Simulation summary

At the derived from AMSET without the carriers' screening of phonons (r²SCAN's bands fitted to HSE06's, with spin-orbit coupling), and from the phonons' Boltzmann equation (r²SCAN) level, wurtzite-derived Mg₂SbN₃ shows a dimensionless figure of merit at 600 K, optimized over hole concentration, with the phonon thermal conductivity scaled from 300 K of 0.0112.

According to derived from AMSET without the carriers' screening of phonons (r²SCAN's bands fitted to HSE06's, with spin-orbit coupling), and from the phonons' Boltzmann equation (r²SCAN), Lu₃YC₃ (R3c) (temperature: 600, bands: hse06, carriers: holes, doping: 19) has a dimensionless figure of merit at 600 K, optimized over hole concentration, with the phonon thermal conductivity scaled from 300 K of 0.28.

According to derived from AMSET without the carriers' screening of phonons (r²SCAN's bands fitted to HSE06's, with spin-orbit coupling), and from the phonons' Boltzmann equation (r²SCAN), Cu₂CdGeSe₃S (Cm) has a dimensionless figure of merit at 600 K, optimized over hole concentration, with the phonon thermal conductivity scaled from 300 K of 0.54.

According to derived from AMSET without the carriers' screening of phonons (r²SCAN's bands fitted to HSE06's, with spin-orbit coupling), and from the phonons' Boltzmann equation (r²SCAN+rVV10), CaCd₂Sb₂ (P-3m1) (temperature: 300) has a dimensionless figure of merit at 600 K, optimized over hole concentration, with the phonon thermal conductivity scaled from 300 K of 0.63.